Simulation summary

r²SCAN predicts that MgNiGa6 (space group R-3m) has a wavelength of the dip in R(λ) of 630 nm and a reflectivity at the dip wavelength of 65 %.

r²SCAN predicts that Ba2IrZn (space group Amm2) has a wavelength of the dip in R(λ) of 480 nm and a reflectivity at the dip wavelength of 46 %.

r²SCAN predicts that Sr5Pt2Sn (space group I4/mcm, No. 140) has a wavelength of the dip in R(λ) of 430 nm and a reflectivity at the dip wavelength of 35 %.

r2SCAN+rVV10 predicts that CdI2-type ZrTe2 has a wavelength of the dip in R(λ) of 480 nm and a reflectivity at the dip wavelength of 23 %.

r²SCAN predicts that Sc4BCl6 (space group Pbam, No. 55) has a wavelength of the dip in R(λ) of 480 nm and a reflectivity at the dip wavelength of 9 %.

r²SCAN gives Rb2Mg5Pb3 (space group I4/mmm, No. 139) a wavelength of the dip in R(λ) of 460 nm and a reflectivity at the dip wavelength of 55 %.

r²SCAN predicts that TcOs (space group P-6m2, No. 187) has a wavelength of the dip in R(λ) of 670 nm and a reflectivity at the dip wavelength of 54 %.

r²SCAN predicts that LuTiSi (space group P4/nmm, No. 129) has a wavelength of the dip in R(λ) of 690 nm and a reflectivity at the dip wavelength of 42 %.

r²SCAN gives Mg8Au2Ge (space group Immm, No. 71) a wavelength of the dip in R(λ) of 690 nm and a reflectivity at the dip wavelength of 53 %.

r²SCAN predicts that Tm3Cu4Sn4 (space group C2/m, No. 12) has a wavelength of the dip in R(λ) of 610 nm and a reflectivity at the dip wavelength of 47 %.

r²SCAN predicts that TiMoGa (space group I4/mmm, No. 139) has a wavelength of the dip in R(λ) of 400 nm and a reflectivity at the dip wavelength of 51 %.

r²SCAN predicts that PtAuGa2 (space group C2/m, No. 12) has a wavelength of the dip in R(λ) of 690 nm and a reflectivity at the dip wavelength of 56 %.

r²SCAN gives LuPt (space group Pnma, No. 62) a wavelength of the dip in R(λ) of 540 nm and a reflectivity at the dip wavelength of 43 %.

r²SCAN predicts that Yb2BeSi3 (space group Fmmm, No. 69) has a wavelength of the dip in R(λ) of 700 nm and a reflectivity at the dip wavelength of 40 %.

r²SCAN predicts that Ba2Au4Ge3Sb (space group P-4m2) has a wavelength of the dip in R(λ) of 590 nm and a reflectivity at the dip wavelength of 45 %.

r²SCAN gives YPt7 (space group Fm-3m, No. 225) a wavelength of the dip in R(λ) of 420 nm and a reflectivity at the dip wavelength of 48 %.

r2SCAN+rVV10 gives CdI2-type NiTe2 a wavelength of the dip in R(λ) of 400 nm and a reflectivity at the dip wavelength of 46 %.

r²SCAN gives Ta2GaC (space group R-3m) a wavelength of the dip in R(λ) of 430 nm and a reflectivity at the dip wavelength of 44 %.

r²SCAN gives NbPd12Cu3 (space group P4/mmm, No. 123) a wavelength of the dip in R(λ) of 460 nm and a reflectivity at the dip wavelength of 55 %.

r²SCAN gives Sc2CuAg (space group P4/mmm, No. 123) a wavelength of the dip in R(λ) of 510 nm and a reflectivity at the dip wavelength of 29 %.

r²SCAN gives VCrB2 (space group Amm2, No. 38) a wavelength of the dip in R(λ) of 460 nm and a reflectivity at the dip wavelength of 44 %.

r²SCAN gives Ca2Rh3Al9 (space group Cmcm) a wavelength of the dip in R(λ) of 660 nm and a reflectivity at the dip wavelength of 37 %.

r²SCAN gives AgZn (space group I4_1/amd, No. 141) a wavelength of the dip in R(λ) of 440 nm and a reflectivity at the dip wavelength of 65 %.

r²SCAN predicts that Sr4Ga2Si5 (space group P2/m, No. 10) has a wavelength of the dip in R(λ) of 700 nm and a reflectivity at the dip wavelength of 41 %.